[hybrid DFT (HSE06)] CdZn3O4 (cadmium zinc oxide) in Pmn2_1, substitutional fluorine on the oxygen site, on the 2a site, fractional coordinates 0, 0.8, 0.13 (remark: further charges may be stable): transition level ε(+1/0) measured from the VBM = 1.96 eV, transition level ε(+1/0) measured down from the CBM = 0.02 eV
[HSE03] Ag2PbBr4 in C2/m, (110) surface, 8.5 Å film: computed smallest direct gap = 3.660 eV